Simulation summary

r²SCAN gives Ge3 La1 Mn1 (space group I4mm, no. 107) an E above hull of 115 meV atom⁻¹, a cohesive energy (E_coh) of 4.20 eV atom⁻¹, a N(E_F) of 0.46 per eV per atom, a bare electronic specific heat coefficient γ of 5.35 mJ/(mol K²) and a density ρ of 6.78 g/cm^3.

r²SCAN predicts that Ag2 Ge4 Y3 (space group C2/m, no. 12) has an E above hull of 61 meV atom⁻¹, a cohesive energy (E_coh) of 4.38 eV atom⁻¹, a N(E_F) of 0.31 per eV per atom, a bare electronic specific heat coefficient γ of 6.66 mJ/(mol K²) and a density ρ of 6.72 g/cm^3.

r²SCAN gives In2 Pd2 Pt3 (space group C2/m, no. 12) an E above hull of 74 meV atom⁻¹, a cohesive energy (E_coh) of 4.71 eV atom⁻¹, a N(E_F) of 0.50 per eV per atom, a bare electronic specific heat coefficient γ of 8.19 mJ/(mol K²), a density ρ of 14.85 g/cm^3 and a formation energy E_f calculated with spin–orbit coupling (SOC) of -0.401 eV atom⁻¹.

r²SCAN gives N1 P1 Zr2 (space group P6_3/mmc, no. 194) an E above hull of 101 meV atom⁻¹, a cohesive energy (E_coh) of 6.54 eV atom⁻¹, a N(E_F) of 0.14 per eV per atom, a bare electronic specific heat coefficient γ of 1.32 mJ/(mol K²) and a density ρ of 6.22 g/cm^3.

r²SCAN predicts that Cr3 Hf2 Si1 (space group P6_3/mmc, no. 194) has an E above hull of 171 meV atom⁻¹, a cohesive energy (E_coh) of 4.87 eV atom⁻¹, a N(E_F) of 0.81 per eV per atom, a bare electronic specific heat coefficient γ of 11.46 mJ/(mol K²), a density ρ of 9.98 g/cm^3 and a formation energy E_f calculated with spin–orbit coupling (SOC) of -0.228 eV atom⁻¹.

r²SCAN predicts that Nd1 Ni2 Si2 (space group I4/mmm, no. 139) has an E above hull of 0.0 meV atom⁻¹, a N(E_F) of 0.61 per eV per atom, a bare electronic specific heat coefficient γ of 7.20 mJ/(mol K²) and a density ρ of 6.76 g/cm^3.

r²SCAN predicts that Cu3 Fe1 (space group P-6m2, no. 187) has an E above hull of 95 meV atom⁻¹, a cohesive energy (E_coh) of 3.99 eV atom⁻¹, a N(E_F) of 0.42 per eV per atom, a bare electronic specific heat coefficient γ of 3.96 mJ/(mol K²) and a density ρ of 8.79 g/cm^3.

r²SCAN predicts that Fe2CoPt4Cu (space group P4mm) has an E above hull of 53 meV atom⁻¹, a cohesive energy (E_coh) of 5.34 eV atom⁻¹, a N(E_F) of 0.63 per eV per atom, a bare electronic specific heat coefficient γ of 11.84 mJ/(mol K²), a density ρ of 15.43 g/cm^3 and a formation energy E_f calculated with spin–orbit coupling (SOC) of -0.244 eV atom⁻¹.

r²SCAN gives Co1 Ge2 La1 Mn1 (space group I-4m2, no. 119) an E above hull of 15 meV atom⁻¹, a cohesive energy (E_coh) of 4.51 eV atom⁻¹, a N(E_F) of 0.17 per eV per atom, a bare electronic specific heat coefficient γ of 1.95 mJ/(mol K²) and a density ρ of 7.17 g/cm^3.

r2SCAN+U predicts that Ag4 Cl7 Mn1 (space group P1, no. 1) has an E above hull of 23 meV atom⁻¹, a N(E_F) of 0.50 per eV per atom, a bare electronic specific heat coefficient γ of 14.2 mJ/(mol K²) and a density ρ of 4.57 g/cm^3.

r2SCAN+rVV10 predicts that Sb1 Sc2 Y1 (space group Cmcm, no. 63) has an E above hull of 16 meV atom⁻¹, a cohesive energy (E_coh) of 4.65 eV atom⁻¹, a N(E_F) of 0.56 per eV per atom, a bare electronic specific heat coefficient γ of 5.32 mJ/(mol K²), a density ρ of 4.92 g/cm^3 and a formation energy E_f calculated with spin–orbit coupling (SOC) of -0.756 eV atom⁻¹.

r²SCAN predicts that B2 Nb5 Zn1 (space group I4/mcm, no. 140) has an E above hull of 81 meV atom⁻¹, a cohesive energy (E_coh) of 6.16 eV atom⁻¹, a N(E_F) of 0.57 per eV per atom, a bare electronic specific heat coefficient γ of 10.80 mJ/(mol K²) and a density ρ of 7.94 g/cm^3.

r²SCAN gives CaYMg17 (space group R3m) an E above hull of 14 meV atom⁻¹, a cohesive energy (E_coh) of 1.89 eV atom⁻¹, a N(E_F) of 0.42 per eV per atom, a bare electronic specific heat coefficient γ of 18.8 mJ/(mol K²) and a density ρ of 1.94 g/cm^3.

r²SCAN predicts that Ga6 Mg2 Pt1 (space group C2/m, no. 12) has an E above hull of 85 meV atom⁻¹, a cohesive energy (E_coh) of 3.15 eV atom⁻¹, a N(E_F) of 0.31 per eV per atom, a bare electronic specific heat coefficient γ of 6.57 mJ/(mol K²), a density ρ of 6.99 g/cm^3 and a formation energy E_f calculated with spin–orbit coupling (SOC) of -0.246 eV atom⁻¹.

r²SCAN gives C2 Ni1 U1 (space group P4/nmm, no. 129) an E above hull of 20 meV atom⁻¹, a cohesive energy (E_coh) of 6.54 eV atom⁻¹, a N(E_F) of 0.28 per eV per atom, a bare electronic specific heat coefficient γ of 2.64 mJ/(mol K²), a density ρ of 11.85 g/cm^3 and a formation energy E_f calculated with spin–orbit coupling (SOC) of -0.236 eV atom⁻¹.

r²SCAN gives Ba1 Ga3 Zn1 (space group I-4m2, no. 119) an E above hull of 5 meV atom⁻¹, a cohesive energy (E_coh) of 2.86 eV atom⁻¹, a N(E_F) of 0.33 per eV per atom, a bare electronic specific heat coefficient γ of 3.85 mJ/(mol K²) and a density ρ of 6.21 g/cm^3.

r2SCAN+rVV10 predicts that La4 N2 O1 (space group R-3m, no. 166) has an E above hull of 32 meV atom⁻¹, a cohesive energy (E_coh) of 6.03 eV atom⁻¹, a N(E_F) of 0.37 per eV per atom, a bare electronic specific heat coefficient γ of 6.09 mJ/(mol K²) and a density ρ of 6.72 g/cm^3.

r²SCAN predicts that La2AgAu6 (space group P-3m1) has an E above hull of 88 meV atom⁻¹, a cohesive energy (E_coh) of 4.07 eV atom⁻¹, a N(E_F) of 0.43 per eV per atom, a bare electronic specific heat coefficient γ of 9.00 mJ/(mol K²), a density ρ of 12.99 g/cm^3 and a formation energy E_f calculated with spin–orbit coupling (SOC) of -0.597 eV atom⁻¹.

r²SCAN predicts that Mg4PtZn2 (space group R-3m) has an E above hull of 109 meV atom⁻¹, a cohesive energy (E_coh) of 2.53 eV atom⁻¹, a N(E_F) of 0.27 per eV per atom, a bare electronic specific heat coefficient γ of 4.48 mJ/(mol K²), a density ρ of 5.50 g/cm^3 and a formation energy E_f calculated with spin–orbit coupling (SOC) of -0.307 eV atom⁻¹.

r²SCAN gives Ca1 La1 Sn1 (space group I4/mmm, no. 139) an E above hull of 0.0 meV atom⁻¹, a cohesive energy (E_coh) of 3.86 eV atom⁻¹, a N(E_F) of 0.29 per eV per atom, a bare electronic specific heat coefficient γ of 2.01 mJ/(mol K²), a density ρ of 4.93 g/cm^3 and a formation energy E_f calculated with spin–orbit coupling (SOC) of -0.769 eV atom⁻¹.

r²SCAN gives Mn3 P2 Zr1 (space group C2/m, no. 12) an E above hull of 68 meV atom⁻¹, a cohesive energy (E_coh) of 4.47 eV atom⁻¹, a N(E_F) of 0.42 per eV per atom, a bare electronic specific heat coefficient γ of 6.00 mJ/(mol K²) and a density ρ of 6.48 g/cm^3.

r²SCAN gives MoNiPt2 (space group I4/mmm) an E above hull of 35 meV atom⁻¹, a cohesive energy (E_coh) of 5.67 eV atom⁻¹, a N(E_F) of 0.69 per eV per atom, a bare electronic specific heat coefficient γ of 6.48 mJ/(mol K²), a density ρ of 16.1 g/cm^3 and a formation energy E_f calculated with spin–orbit coupling (SOC) of -0.249 eV atom⁻¹.

r²SCAN gives Ge4 Ti6 Y1 (space group R-3m, no. 166) an E above hull of 100 meV atom⁻¹, a cohesive energy (E_coh) of 5.01 eV atom⁻¹, a N(E_F) of 0.66 per eV per atom, a bare electronic specific heat coefficient γ of 17.2 mJ/(mol K²) and a density ρ of 5.76 g/cm^3.

r²SCAN gives Co4 Fe1 Ga3 (space group R-3m, no. 166) an E above hull of 23 meV atom⁻¹, a cohesive energy (E_coh) of 4.21 eV atom⁻¹, a N(E_F) of 0.58 per eV per atom, a bare electronic specific heat coefficient γ of 10.96 mJ/(mol K²) and a density ρ of 8.92 g/cm^3.

r2SCAN+rVV10 gives Ag4 Bi3 Ge1 Te8 (space group R-3m, no. 166) an E above hull of 34 meV atom⁻¹, a cohesive energy (E_coh) of 2.91 eV atom⁻¹, a N(E_F) of 0.24 per eV per atom, a bare electronic specific heat coefficient γ of 9.1 mJ/(mol K²), a density ρ of 7.98 g/cm^3 and a formation energy E_f calculated with spin–orbit coupling (SOC) of -0.104 eV atom⁻¹.

r²SCAN predicts that Mg3RhIn3 (space group C2/m) has an E above hull of 47 meV atom⁻¹, a cohesive energy (E_coh) of 2.80 eV atom⁻¹, a N(E_F) of 0.31 per eV per atom, a bare electronic specific heat coefficient γ of 5.11 mJ/(mol K²) and a density ρ of 5.87 g/cm^3.

r²SCAN gives Ga1 La1 Zn11 (space group C2/m, no. 12) an E above hull of 57 meV atom⁻¹, a cohesive energy (E_coh) of 1.97 eV atom⁻¹, a N(E_F) of 0.23 per eV per atom, a bare electronic specific heat coefficient γ of 7.0 mJ/(mol K²) and a density ρ of 7.45 g/cm^3.

r2SCAN+rVV10 gives AmTc2O8 (space group P-3m1) an E above hull of 16 meV atom⁻¹, a cohesive energy (E_coh) of 5.45 eV atom⁻¹, a N(E_F) of 0.18 per eV per atom, a bare electronic specific heat coefficient γ of 4.6 mJ/(mol K²), a density ρ of 5.56 g/cm^3 and a formation energy E_f calculated with spin–orbit coupling (SOC) of -1.934 eV atom⁻¹.

r²SCAN gives Ta14 V1 W1 (space group Cmmm, no. 65) an E above hull of 30 meV atom⁻¹, a cohesive energy (E_coh) of 7.76 eV atom⁻¹, a N(E_F) of 1.05 per eV per atom, a bare electronic specific heat coefficient γ of 39.7 mJ/(mol K²), a density ρ of 16.25 g/cm^3 and a formation energy E_f calculated with spin–orbit coupling (SOC) of -0.009 eV atom⁻¹.

r²SCAN gives Ag1 Au1 La1 Y1 (space group F-43m, no. 216) an E above hull of 51 meV atom⁻¹, a cohesive energy (E_coh) of 4.15 eV atom⁻¹, a N(E_F) of 0.61 per eV per atom, a bare electronic specific heat coefficient γ of 5.80 mJ/(mol K²), a density ρ of 8.71 g/cm^3 and a formation energy E_f calculated with spin–orbit coupling (SOC) of -0.578 eV atom⁻¹.

r²SCAN predicts that B3 Ir3 Rh1 Zn1 (space group Pmmm, no. 47) has an E above hull of 11 meV atom⁻¹, a cohesive energy (E_coh) of 6.19 eV atom⁻¹, a N(E_F) of 0.29 per eV per atom, a bare electronic specific heat coefficient γ of 5.44 mJ/(mol K²), a density ρ of 14.16 g/cm^3 and a formation energy E_f calculated with spin–orbit coupling (SOC) of -0.315 eV atom⁻¹.

r²SCAN gives Ni1 Pt4 Sn3 Sr2 (space group P-4m2, no. 115) an E above hull of 89 meV atom⁻¹, a cohesive energy (E_coh) of 4.77 eV atom⁻¹, a N(E_F) of 0.50 per eV per atom, a bare electronic specific heat coefficient γ of 11.8 mJ/(mol K²), a density ρ of 10.34 g/cm^3 and a formation energy E_f calculated with spin–orbit coupling (SOC) of -0.671 eV atom⁻¹.